crystal & space group & theory & result \\
\hline
CrPTeS3 & C2/m & r²SCAN+rVV10 & abs(m_spin) on Cr (SOC) 2.73 μB \\
EuIrSiN & P4/nmm & r²SCAN & abs(m_spin) on Eu (SOC) 6.43 μB \\
Fe2IrPt8 & C2/m & r²SCAN & abs(m_spin) on Fe (SOC) 3.45 μB; abs(m_spin) on Ir (SOC) 0.27 μB; spin contribution to the total magnetic moment with SOC 8.97 μB per formula unit \\
BaYbAgS3 & C2/m & r²SCAN & abs(m_spin) on Yb (SOC) 0.55 μB \\